Calculated properties

With PBEsol+SOC, we obtain for Fe3Pd [Pmmn] (remark: another spin order may be lower) a net moment of 8.57 μB/formula unit.
Calculations on L21 MnCo2Al with r2SCAN+rVV10 yield a net magnetic moment per f.u. of 4.14 Bohr magnetons.
Calculations on HgPtCl6 [R-3] with r2SCAN+rVV10 yield a net moment of 0.00 μB/formula unit.
With r²SCAN, we obtain for Hf2In5 [P4/mbm] a magnetic moment of 0.00 μB per formula unit.
Calculations on tetragonal Cu2Mg5NiO8 [P4/mmm, no. 123] with r2SCAN+U yield a total spin moment per formula unit of 0.00 μB.
Calculations on trigonal Li2Pb2Te3 [P-3m1, no. 164] with r²SCAN yield a total magnetic moment per formula unit of 0.00 μB.
With GGA-PBEsol, we obtain for TiTa2NbCo8 [R3m] (remark: another spin order may be lower) a M_tot of 1.37 μB per formula unit.
Calculations on orthorhombic Th3As2Se [Immm, no. 71] with r2SCAN+rVV10 yield a magnetic moment of 0.00 μB per formula unit.
With r2SCAN+U+rVV10, we obtain for Cs2TlCrCl6 [Fm-3m] a total magnetic moment per formula unit of 0.00 μB.
With r2SCAN+rVV10, we obtain for rhombohedral Cr2SiOSe4 [R3m, no. 160] a total spin moment of 1.2 μB per formula unit.
Calculations on monoclinic W2SiO6 [P2_1, no. 4] with r²SCAN yield a magnetic moment of 0.00 μB per formula unit.
With r2SCAN+rVV10, we obtain for orthorhombic InRuO3 [Pnma, no. 62] a M_tot of 1.0 μB per formula unit.